Calculated properties

We ran DFT (r2SCAN) on ScAuAs₂ (P4/nmm, #129) and found that its n(Sc 3d) per atom summed over filled states is 1.9, its band center ε_3d − E_F of occupied Sc states is -2.29 eV, its n(Au 5d) per atom summed over filled states is 9.7, its band center ε_5d − E_F of occupied Au states is -4.52 eV, its n(As 4s) per atom summed over filled states is 1.7 and its band center ε_4s − E_F of occupied As states is -10.86 eV.
When Sc₄SnBiN (Cmcm, #63) is calculated with DFT (r2SCAN), the n(Sc 3d) per atom summed over filled states is 1.8, the band center ε_3d − E_F of occupied Sc states is -2.41 eV, the n(Sn 5s) per atom summed over filled states is 1.4, the band center ε_5s − E_F of occupied Sn states is -7.96 eV, the n(Sn 5p) per atom summed over filled states is 3.4 and the band center ε_5p − E_F of occupied Sn states is -2.38 eV.
When Y₆Ag₂C (P2₁/c, #14) is calculated with DFT (r2SCAN), the n(Y 4d) per atom summed over filled states is 2.0, the band center ε_4d − E_F of occupied Y states is -1.38 eV, the n(Ag 4d) per atom summed over filled states is 9.7, the band center ε_4d − E_F of occupied Ag states is -5.08 eV, the n(C 2p) per atom summed over filled states is 3.4 and the band center ε_2p − E_F of occupied C states is -2.34 eV.
We ran DFT (r2SCAN) on CoAsTe (P2₁3, #198) and found that its n(Te 5s) per atom summed over filled states is 1.8, its Te 5s-band center vs. VBM (occupied states) is -11.68 eV, its n(Te 5p) per atom summed over filled states is 4.0 and its Te 5p-band center vs. VBM (occupied states) is -3.67 eV.
When LiBa₂Pt (R3m, #160) is calculated with r2SCAN+rVV10, the n(Ba 5p) per atom summed over filled states is 6.0, the band center ε_5p − E_F of occupied Ba states is -14.27 eV, the n(Pt 5d) per atom summed over filled states is 9.5 and the band center ε_5d − E_F of occupied Pt states is -2.88 eV.
When K₃Pb₂US₆ (C2/m, #12) is calculated with r2SCAN+rVV10, the n(K 3p) per atom summed over filled states is 6.0, the K 3p-band center vs. VBM (occupied states) is -13.25 eV, the n(Pb 6s) per atom summed over filled states is 1.9, the Pb 6s-band center vs. VBM (occupied states) is -6.40 eV, the n(Pb 6p) per atom summed over filled states is 1.5 and the n(U 6d) per atom summed over filled states is 2.6.
We ran DFT (r2SCAN) on TlYBi₂O₆ (R3, #146) and found that its n(Bi 6s) per atom summed over filled states is 1.7, its Bi 6s-band center vs. VBM (occupied states) is -8.02 eV, its n(Bi 6p) per atom summed over filled states is 1.4, its Bi 6p-band center vs. VBM (occupied states) is -3.25 eV, its n(O 2p) per atom summed over filled states is 5.0 and its O 2p-band center vs. VBM (occupied states) is -2.14 eV.
We ran r2SCAN+rVV10 on monoclinic titanium tetrabromide and found that its n(Ti 3d) per atom summed over filled states is 2.6, its Ti 3d-band center vs. VBM (occupied states) is -1.74 eV, its n(Br 4p) per atom summed over filled states is 5.3 and its Br 4p-band center vs. VBM (occupied states) is -1.34 eV.
When Sc₄NiIr₂Zn (R3̄m, #166) is calculated with DFT (r2SCAN), the n(Sc 3d) per atom summed over filled states is 1.9, the band center ε_3d − E_F of occupied Sc states is -2.52 eV, the n(Ni 3d) per atom summed over filled states is 8.9, the band center ε_3d − E_F of occupied Ni states is -2.01 eV, the n(Ir 5d) per atom summed over filled states is 8.1 and the band center ε_5d − E_F of occupied Ir states is -3.07 eV.
We ran DFT (r2SCAN) on Sr8RhSi2O14 (C2) and found that its n(Rh 4d) per atom summed over filled states is 7.0, its Rh 4d-band center vs. VBM (occupied states) is -3.16 eV, its n(Si 3p) per atom summed over filled states is 0.9, its Si 3p-band center vs. VBM (occupied states) is -5.04 eV, its n(O 2p) per atom summed over filled states is 5.2 and its O 2p-band center vs. VBM (occupied states) is -3.08 eV.
When Cu₃Au (P6₃/mmc, #194) is calculated with DFT (r2SCAN), the n(Cu 3d) per atom summed over filled states is 9.8, the band center ε_3d − E_F of occupied Cu states is -2.73 eV, the n(Au 5d) per atom summed over filled states is 9.7 and the band center ε_5d − E_F of occupied Au states is -5.16 eV.
When Nb12InSn3 (Pmmm) is calculated with DFT (r2SCAN), the n(Sn 5s) per atom summed over filled states is 1.2, the band center ε_5s − E_F of occupied Sn states is -8.32 eV, the n(Sn 5p) per atom summed over filled states is 2.8 and the band center ε_5p − E_F of occupied Sn states is -3.18 eV.
When Sc₅AuSb₂ (Pbam, #55) is calculated with DFT (r2SCAN), the n(Sc 3d) per atom summed over filled states is 1.9, the band center ε_3d − E_F of occupied Sc states is -1.82 eV, the n(Au 5d) per atom summed over filled states is 9.5, the band center ε_5d − E_F of occupied Au states is -5.53 eV, the n(Sb 5s) per atom summed over filled states is 1.6 and the band center ε_5s − E_F of occupied Sb states is -10.22 eV.
When RbNaSiS₃ (P1̄, #2) is calculated with r2SCAN+rVV10, the n(Rb 4p) per atom summed over filled states is 6.0, the Rb 4p-band center vs. VBM (occupied states) is -9.84 eV, the n(Si 3p) per atom summed over filled states is 2.2, the n(S 3p) per atom summed over filled states is 4.9 and the S 3p-band center vs. VBM (occupied states) is -1.76 eV.
When C5H9N2O8Sm (C2221) is calculated with r2SCAN+rVV10, the n(C 2p) per atom summed over filled states is 2.0, the C 2p-band center vs. VBM (occupied states) is -5.49 eV, the n(O 2p) per atom summed over filled states is 4.7 and the O 2p-band center vs. VBM (occupied states) is -2.52 eV.
When HfCoRhSn (F4̄3m, #216) is calculated with DFT (r2SCAN), the n(Hf 5d) per atom summed over filled states is 3.1, the band center ε_5d − E_F of occupied Hf states is -3.15 eV, the n(Co 3d) per atom summed over filled states is 7.8, the band center ε_3d − E_F of occupied Co states is -2.60 eV, the n(Rh 4d) per atom summed over filled states is 8.4 and the band center ε_4d − E_F of occupied Rh states is -3.33 eV.
We ran DFT (r2SCAN) on ScMoC₂ (P6₃/mmc, #194) and found that its n(Sc 3d) per atom summed over filled states is 1.9, its n(Mo 4d) per atom summed over filled states is 4.9, its n(C 2p) per atom summed over filled states is 3.2 and its band center ε_2p − E_F of occupied C states is -3.23 eV.
We ran DFT (r2SCAN) on Cu₂F₅ (P1̄, #2) and found that its n(Cu 3d) per atom summed over filled states is 8.9, its Cu 3d-band center vs. VBM (occupied states) is -3.00 eV, its n(F 2p) per atom summed over filled states is 5.6 and its F 2p-band center vs. VBM (occupied states) is -3.62 eV.
When Ag₃Au₄In₂ (C2/m, #12) is calculated with DFT (r2SCAN), the n(Ag 4d) per atom summed over filled states is 9.8, the band center ε_4d − E_F of occupied Ag states is -4.94 eV, the n(Au 5d) per atom summed over filled states is 9.7, the band center ε_5d − E_F of occupied Au states is -4.69 eV, the n(In 5s) per atom summed over filled states is 1.4 and the band center ε_5s − E_F of occupied In states is -6.10 eV.
When Rb3NaBe2F8 (P-3m1) is calculated with DFT (r2SCAN), the n(Rb 4p) per atom summed over filled states is 5.9, the Rb 4p-band center vs. VBM (occupied states) is -6.79 eV, the n(F 2p) per atom summed over filled states is 5.7 and the F 2p-band center vs. VBM (occupied states) is -1.27 eV.
We ran DFT (r2SCAN) on Ti₅Sb₃N (P6₃/mcm, #193) and found that its n(Ti 3d) per atom summed over filled states is 3.0, its band center ε_3d − E_F of occupied Ti states is -2.09 eV, its n(Sb 5s) per atom summed over filled states is 1.5, its band center ε_5s − E_F of occupied Sb states is -10.72 eV, its n(Sb 5p) per atom summed over filled states is 3.7 and its band center ε_5p − E_F of occupied Sb states is -4.15 eV.
When Cs₃EuF₆ (R3̄m, #166) is calculated with DFT (r2SCAN), the n(F 2p) per atom summed over filled states is 5.7 and the F 2p-band center vs. VBM (occupied states) is -2.54 eV.
When Tl₂Pb₃HfSe₆ (C2/m, #12) is calculated with r2SCAN+rVV10, the n(Tl 6s) per atom summed over filled states is 1.9, the Tl 6s-band center vs. VBM (occupied states) is -4.67 eV, the n(Tl 6p) per atom summed over filled states is 1.1, the n(Pb 6s) per atom summed over filled states is 1.9, the Pb 6s-band center vs. VBM (occupied states) is -7.77 eV and the n(Pb 6p) per atom summed over filled states is 1.6.
We ran DFT (r2SCAN) on K₃TaO₄ (Fmm2, #42) and found that its n(K 3p) per atom summed over filled states is 6.0, its K 3p-band center vs. VBM (occupied states) is -11.67 eV, its n(Ta 5d) per atom summed over filled states is 2.6, its Ta 5d-band center vs. VBM (occupied states) is -2.13 eV, its n(O 2p) per atom summed over filled states is 5.0 and its O 2p-band center vs. VBM (occupied states) is -1.09 eV.